Ir1 O10 Si4 (P4/ncc) by r²SCAN+D3(BJ) (remark: doubtful) -> CBM effective mass 5.25 m0
K6 Mg2 O5 (C2/m) by r²SCAN -> CBM effective mass 0.46 m0
Br6 Pd1 Sr1 (R-3) by r²SCAN -> CBM effective mass 1.85 m0
AgInSnTe3Se (P1) by PBEsol -> CBM effective mass 0.06 m0